At the r2SCAN meta-GGA level, Ni7Pt3 (C2/m) shows a Fermi-level DOS including spin-orbit effects of 1.15 per eV per atom and a cohesive energy including spin-orbit coupling of 4.83 eV per atom.
At the r2SCAN meta-GGA level, CrPd4Pt (Pmmm) shows a Fermi-level DOS including spin-orbit effects of 1.35 per eV per atom.
At the r2SCAN+rVV10 level, Te8V5 (C2/m) shows a Fermi-level DOS including spin-orbit effects of 0.42 per eV per atom.
According to r2SCAN+rVV10, La4InTe3 (I4/mmm) has a Fermi-level DOS including spin-orbit effects of 0.37 per eV per atom.
At the r2SCAN meta-GGA level, Ga3Hf3IrRh2 (P-62m) shows a Fermi-level DOS including spin-orbit effects of 0.42 per eV per atom.
At the r2SCAN+rVV10 level, MnSb2Y6 (P-62m) shows a Fermi-level DOS including spin-orbit effects of 0.31 per eV per atom.
According to r2SCAN+rVV10, Te5Ti (Cm) has a Fermi-level DOS including spin-orbit effects of 0.008 per eV per atom.
At the r2SCAN meta-GGA level, Ga3Ge2IrMg3 (P-62m) shows a Fermi-level DOS including spin-orbit effects of 0.39 per eV per atom.
At the r2SCAN meta-GGA level, Ba3O9Pt2 (R-3c) shows a Fermi-level DOS including spin-orbit effects of 0.46 per eV per atom.
At the r2SCAN meta-GGA level, Au3V (P4/nmm) shows a Fermi-level DOS including spin-orbit effects of 0.30 per eV per atom.
At the r2SCAN meta-GGA level, Al2Pd9Pt (P4/mmm) shows a Fermi-level DOS including spin-orbit effects of 0.82 per eV per atom.
According to r2SCAN meta-GGA, Eu2O5U (C2/c) has a Fermi-level DOS including spin-orbit effects of 1.08 per eV per atom.